First-principles data

1. NiB₃ [Pm3̄, no. 200], compare: mixture: BEEF-vdW against the same mixture relaxed again BEEF-vdW energy relative to the mixture of competing phases 43 meV atom⁻¹